| crystal | symmetry | method | remark | result |
|---|---|---|---|---|
| RbAlS₂ | Ama2, No. 40 | DFT (PBEsol) | - | unit cell volume 493.4 Å³; number of formula units Z 4 |
| FeIr2 | C2/m | MACE-MPA-0 (machine-learned potential) | not the ground state | unit cell volume (Z = 4) 163.6 Å³ |
| GeSb2STe3 | Cm | rVV10 | - | volume of the conventional unit cell (Z = 2) 429.0 Å³ |
| Zr₆SiBr₁₂ | R3̄, No. 148 | r2SCAN+rVV10 | - | conventional cell volume (hexagonal axes) 1550 Å³; number of atoms in the cell 57; volume per atom 27.20 Å³ |
| BaSrHf₂O₆ | P4/mmm, No. 123 | DFT-LDA | - | unit-cell volume 136.7 Å³; number of formula units Z 1; volume per atom 13.67 Å³ |
| HfTaN₂ | P6̄m2, No. 187 | DFT (PBE) | - | unit cell volume (Z = 1) 44.68 Å³ |
| eulytine (bismuth orthosilicate) | - | r2SCANh | - | cell volume 1092 Å³; number of atoms in the cell 76 |
| Zr35Ti36RhAl36 | R-3m | DFT (r2SCAN) | - | unit-cell volume (hexagonal axes, 324 atoms) 5965 Å³ |
| α′-Ag3In | Pm-3m | DFT (PBEsol) | - | cell volume 70.96 Å³; number of atoms in the cell 4 |
| Ca₂NiCu | R3m, No. 160 | WC | - | cell volume V (hexagonal axes) 296.0 Å³; number of atoms in the cell 12 |
| NaO₂Cl | C2/c, No. 15 | DFT (r2SCAN) | - | unit-cell volume (16 atoms) 235.6 Å³ |
| Mo3SnTe8 | P-6m2 | r2SCAN+rVV10 | - | volume of the conventional unit cell (Z = 1) 324.2 Å³ |
| Ir₂PtNiSi₄ | Pm, No. 6 | PET-OMat-S (machine-learned potential) | - | unit cell volume (8 atoms) 114.4 Å³ |
| Ti₆Al₂O | Fm3̄m, No. 225 | MS-PBEl | - | conventional cell volume 548.2 Å³; number of atoms in the cell 36 |
| Sr₂FePtO₆ | P4/mmm, No. 123 | DFT (PBE) | - | unit-cell volume 123.9 Å³; number of formula units Z 1; volume per atom 12.39 Å³ |
| Mg2PoTe | P3m1 | r2SCAN+rVV10 | - | unit cell volume 139.5 Å³; number of atoms in the cell 4 |
| La3Pt2 | Pm-3m | r2SCAN+rVV10 | - | cell volume V 169.7 Å³; number of atoms in the cell 5; volume per atom 33.94 Å³ |
| CsCl-type TmAu | - | OFR2 | - | unit-cell volume (2 atoms) 42.72 Å³ |
| SrHfP₂ | I4̄2d, No. 122 | DFT (r2SCAN) | - | conventional cell volume (16 atoms) 446.2 Å³ |
| YAg₂Si₂ | I4/mmm, No. 139 | PET-OMat-S (machine-learned potential) | - | unit-cell volume (Z = 2) 186.0 Å³; volume per atom 18.60 Å³ |
| Ta (elemental tantalum) | Im3̄m, No. 229 | revPBE | - | unit cell volume (2 atoms) 36.98 Å³ |
| SiBiTe₃ | R3̄, No. 148 | PBEsol+D3(BJ) | - | unit cell volume (hexagonal axes, 30 atoms) 898.4 Å³; volume per atom 29.95 Å³ |
| RuRh2CoAl4 | C2/m | PET-OMat-S (machine-learned potential) | - | unit-cell volume 208.7 Å³; number of formula units Z 2; volume per atom 13.04 Å³ |
| TmMn₃FeC | P6/mmm, No. 191 | DFT (PBE) | - | unit-cell volume 151.3 Å³; number of formula units Z 2 |